Sn$_{2}$SrAs$_{2}$ (space group #166), conduction electrons
functional: HSE06+SOC
Seebeck coefficient at 600 K and a carrier concentration of 1e+18 cm⁻³: -106 μV K⁻¹
Seebeck coefficient at 600 K and a carrier concentration of 1e+19 cm⁻³: -155 μV K⁻¹
Seebeck coefficient at 600 K and a carrier concentration of 1e+20 cm⁻³: -200 μV K⁻¹
Seebeck coefficient at 600 K and a carrier concentration of 1e+21 cm⁻³: -65 μV K⁻¹

Bi$_{2}$La$_{4}$S$_{9}$ (space group #62), (201)-oriented surface, LaS termination above S and La, from the bulk band edges
functional: r²SCAN+rVV10
surface ionization energy: 5.7 eV

Cu5Zn3 (space group Cmmm)
functional: r²SCAN
real part of the dielectric constant at a wavelength of 633 nm: -15
Im(ε) at 633 nm: 2.2

Ag$_{4}$Pd$_{3}$Y$_{2}$ (space group #12)
functional: r²SCAN
ρλ product along the least favorable axis: 17.7 ×10⁻¹⁶ Ω m²